First-principles data

According to the study of a defect (r2SCAN, against HSE06's band edges), the point defect Hᵢ in Al₂InSb₃ (Cmc2₁, orthorhombic) has a defect's formation energy in mid-gap, under the growth that favours it of 1.74 eV. At the the study of a defect (r2SCAN, against HSE06's band edges) level, the point defect F_{O} in strontium tantalum oxynitride (P2₁2₁2₁, orthorhombic) shows a defect's formation energy in mid-gap, under the growth that favours it of -0.36 eV. At the the study of a defect (r2SCAN, against HSE06's band edges, with one trapped carrier's self-interaction removed) level, the point defect Hᵢ in lithium bismuthide (Pm3̄m, cubic) shows a defect's formation energy in mid-gap, under the growth that favours it of 1.42 eV. According to the study of a defect (r2SCAN+rVV10, against HSE06's band edges), interstitial H in W3MoSe8 (P-6m2) has a defect's formation energy in mid-gap, under the growth that favours it of 1.66 eV. At the the study of a defect (r2SCAN+rVV10, against HSE06's band edges) level, the point defect Hᵢ in ordered Cd₀.₇₅Zn₀.₂₅Te (P3m1, trigonal) shows a defect's formation energy in mid-gap, under the growth that favours it of 1.98 eV. According to the study of a defect (r2SCAN, against HSE06's band edges), the point defect Agᵢ in ZnCd₅O₆ (C2/m, monoclinic) has a defect's formation energy in mid-gap, under the growth that favours it of 2.58 eV and an interstitial's formation energy in mid-gap, from its element of 2.58 eV. According to the study of a defect (r2SCAN, against HSE06's band edges, with one trapped carrier's self-interaction removed), the point defect N_{O} in MgBi₂O₅ (Pbca, orthorhombic) has a defect's formation energy in mid-gap, under the growth that favours it of 4.12 eV. At the the study of a defect (r2SCAN+rVV10, against HSE06's band edges) level, the point defect V_{Te} in YSiTe₃ (R3̄, rhombohedral) shows a defect's formation energy in mid-gap, under the growth that favours it of 2.38 eV. According to the study of a defect (r2SCAN, against HSE06's band edges, with one trapped carrier's self-interaction removed), the point defect V_{Ga} in calcium-ferrite-type CaGa₂O₄ (Pnma, orthorhombic) has a defect's formation energy in mid-gap, under the growth that favours it of 2.71 eV. According to the study of a defect (r2SCAN+rVV10, against HSE06's band edges), the point defect Hᵢ in Rh₂ZrScSbTe (P4̄m2, tetragonal) has a defect's formation energy in mid-gap, under the growth that favours it of 1.82 eV. According to the study of a defect (r2SCAN, against HSE06's band edges), the point defect Hᵢ in ordered AgGaSe₁.₅S₀.₅ (C2, monoclinic) has a defect's formation energy in mid-gap, under the growth that favours it of 1.35 eV. At the the study of a defect (r2SCAN, against HSE06's band edges) level, the point defect Hᵢ in copper thiophosphate (I4̄2m, tetragonal) shows a defect's formation energy in mid-gap, under the growth that favours it of 1.96 eV. According to the study of a defect (r2SCAN, against HSE06's band edges), interstitial H in Ag2CdSiS4 (Pmn21) has a defect's formation energy in mid-gap, under the growth that favours it of 1.48 eV. According to the study of a defect (r2SCAN, against HSE06's band edges), interstitial H in CsLiCl2 (P4/nmm) has a defect's formation energy in mid-gap, under the growth that favours it of 2.29 eV. At the the study of a defect (r2SCAN+rVV10, against HSE06's band edges) level, the point defect Hᵢ in PtPdS₂ (P4₂/m, tetragonal) shows a defect's formation energy in mid-gap, under the growth that favours it of 0.33 eV. At the the study of a defect (r2SCAN+rVV10, against HSE06's band edges) level, the point defect Clᵢ in GaGe₂Sb (I4̄2d, tetragonal) shows a defect's formation energy in mid-gap, under the growth that favours it of 2.22 eV and an interstitial's formation energy in mid-gap, from its element of 0.54 eV. According to the study of a defect (r2SCAN, against HSE06's band edges, with one trapped carrier's self-interaction removed), interstitial H in HfTiO4 (P21212) has a defect's formation energy in mid-gap, under the growth that favours it of -0.21 eV.